We ran PET-OMat-S (machine-learned potential) on trigonal CuCo in P3m1 and found that its unit-cell volume (Z = 2) is 45.29 Å³.

We ran HSE on Hg3SSeTe in Cm and found that its unit-cell volume (12 atoms) is 361.0 Å³.

We ran PET-MAD-S 1.6 (machine-learned potential) on tetragonal CGe2Si5 in I-42m and found that its unit-cell volume (Z = 2) is 281.7 Å³ and its volume per atom is 17.60 Å³.

We ran rMS-RPBEl on tetragonal CsZnTlCl4 in I4mm and found that its unit-cell volume is 486.5 Å³ and its number of atoms in the cell is 14.

When cubic ZrTiMoCu in F-43m is calculated with EAM (force field), the unit-cell volume (Z = 4) is 267.6 Å³.

We ran r2SCAN+rVV10 on Ba2Au3Zn in Imm2 and found that its unit-cell volume (Z = 2) is 329.6 Å³ and its volume per atom is 27.47 Å³.

We ran r2SCAN+D3(BJ)-ATM on monoclinic Lu2O3 in C2/m and found that its unit-cell volume is 383.1 Å³ and its number of formula units Z is 6.

When MgAg2Zn in P4/mmm is calculated with HSEsol+SOC, the unit-cell volume is 65.75 Å³, the number of formula units Z is 1 and the volume per atom is 16.44 Å³.

We ran PET-OMat-S+D3(BJ) (machine-learned potential) on cubic ordered Mg0.75Cd0.25Te in P-43m and found that its unit-cell volume (8 atoms) is 267.4 Å³.

When monoclinic Ag3TeS3 in P21/m is calculated with PET-OMat-S (machine-learned potential), the unit-cell volume is 334.0 Å³, the number of formula units Z is 2 and the volume per atom is 23.86 Å³.

When monoclinic Ta4VB6 in P2/m is calculated with r²SCAN, the unit-cell volume is 114.0 Å³ and the number of formula units Z is 1.

When monoclinic Ba8Rh2F in C2/m is calculated with r2SCAN+rVV10, the unit-cell volume (Z = 2) is 990.0 Å³ and the volume per atom is 45.00 Å³.

We ran SevenNet-l3i5 (machine-learned potential) on orthorhombic ZnInPO in Pmc21 and found that its unit-cell volume (Z = 2) is 145.9 Å³.

When trigonal Tl3CdNp2O9 in P-3m1 is calculated with r²SCAN, the unit-cell volume is 236.5 Å³ and the number of formula units Z is 1.

When CaAg2GeS4 in I222 is calculated with r²SCAN, the unit-cell volume (Z = 2) is 350.2 Å³.

We ran LDA on rhombohedral Tl3TeO3F3 in R3 and found that its unit-cell volume (hexagonal axes, Z = 3) is 521.7 Å³.